Simulation summary

monoclinic Fe₃S₄ (iron(II,III) sulfide) [C2/m] was studied in PBEsol (remark: doubtful: it relaxed to a cell whose proportions differ from the given one's by over 8%), where its total spin moment equals 0.75 μB per formula unit.

VPtSe4 [P-3m1] was studied in PBEsol (remark: another spin order may be lower), where its magnetic moment per formula unit equals 1.22 μB.

Within r2SCAN, LiAuIn4 [I422] is found to have a net magnetic moment of 0.00 μB/formula unit.

ScCo2 [Fd-3m] was studied in r2SCAN, where its net moment per formula unit equals 2.10 μB.

Within r2SCAN, TlGeIrO6 [P-31c] is found to have a total moment μ_tot of 0.00 μB per formula unit.

Within r2SCAN, monoclinic La₂Fe₂Ge₂N [C2/m] is found to have a magnetic moment of 0.00 μB per formula unit.

Within r2SCAN+U, triclinic Li₄MoO₅ [P1̄] is found to have a magnetic moment of 0.00 μB per formula unit.

Within r2SCAN, Heusler Cu₂MnIn is found to have a magnetic moment of 4.03 μB per formula unit.

Cu2ZnIn2S5 [C2221] was studied in r2SCAN, where its net moment per formula unit equals 0.00 μB.

Within r2SCAN, orthorhombic NaAuSn [Imm2] is found to have a total spin moment of 0.00 μB per formula unit.

Ti2VO6 [Pnnm] was studied in HSE06 (remark: other calculations of this phase find no net moment), where its net magnetic moment equals 1.00 μB per formula unit.

D03 Mg₃Tb was studied in v2-sregTM (remark: other calculations of this phase find no net moment), where its net magnetic moment equals 5.81 μB/formula unit.

Heusler MgNi₂Sb was studied in r2SCAN, where its total magnetic moment equals 0.00 μB per formula unit.

Within HSE06+D3(BJ), trigonal ZrV₂S₃Se₃ [P3m1] (remark: another spin order may be lower) is found to have a net magnetic moment of 2.04 μB per formula unit.

tetragonal CoPd₂Ni₂ [I4mm] was studied in r2SCAN (remark: another spin order may be lower), where its total magnetic moment equals 4.14 μB/formula unit.

trigonal Fe₂VAl [P3̄m1] was studied in r2SCAN, where its total spin moment equals 0.00 μB/formula unit.

Within PBEsol, LiIn [Fd-3m] is found to have a net moment of 0.00 μB/formula unit.

Within r2SCAN, Ca24CrRu5O36 [P-3] (remark: the magnetic order is undecided) is found to have a total moment μ_tot of 4.00 μB per formula unit.

tetragonal GaAl₄ [I4/m] was studied in r2SCAN, where its total spin moment per formula unit equals 0.00 μB.

rhombohedral VO (vanadium monoxide) [R3m] was studied in r2SCAN+U, where its total moment μ_tot equals 0.00 μB per formula unit.

tetragonal Cu₂InAlSe₄ [I4̄] was studied in HSEsol, where its magnetic moment equals 0.00 μB/formula unit.

Within r2SCAN, orthorhombic V₅NiRh₆ [Immm] is found to have a net moment of 0.00 μB/formula unit.

Within r2SCAN, orthorhombic LaRhGa [Pnma] is found to have a total magnetic moment of 0.00 μB/formula unit.

Within r2SCAN, TiVB2 [Amm2] is found to have a net moment per formula unit of 0.00 μB.

orthorhombic SrCaMnTiO₆ [Pma2] was studied in r2SCAN+U, where its total spin moment equals 0.00 μB/formula unit.

Within r2SCAN, tetragonal Pd₅InSe [P4/mmm] is found to have a total magnetic moment of 0.00 μB/formula unit.

Within PBEsol, cubic MoAg₆ [Fm3̄m] (remark: another spin order may be lower) is found to have a net magnetisation per formula unit of 4.05 Bohr magnetons.

LiCa2YZr2Ti2O12 [P42] was studied in r2SCAN, where its total moment μ_tot equals 0.00 μB per formula unit.

orthorhombic Y₆Co₂Au [Immm] was studied in r2SCAN, where its net moment equals 0.38 μB/formula unit.

cubic CsIF₆ (cesium hexafluoroiodate(V)) [Fm3̄m] was studied in r2SCAN, where its net magnetisation per formula unit equals 0.00 Bohr magnetons.

orthorhombic Mn₂Fe₃O₈ [Cmce] was studied in r2SCAN (remark: another spin order may be lower), where its net magnetisation per formula unit equals 8.00 Bohr magnetons.

Within PBEsol, FeCu12In3 [P4/mmm] (remark: another spin order may be lower) is found to have a total spin moment of 2.36 μB/formula unit.